In2AlN2Sb in P3m1; r2SCAN+SOC; unit-cell volume (Z = 1) 113.1 Å³; volume per atom 18.84 Å³
IrNi11 in P-62m; SevenNet-l3i5 (machine-learned potential); unit-cell volume (Z = 1) 134.0 Å³